Simulation summary

| Crystal | Symmetry | Functional | Result |
|---|---|---|---|
| AuRhSe2 | P63/mmc | LDA | conventional cell volume 168.5 Å³; number of formula units Z 2 |
| ZrBa2S4 | I4/mmm | vdW-DF-cx | conventional cell volume 380.8 Å³; number of atoms in the cell 14 |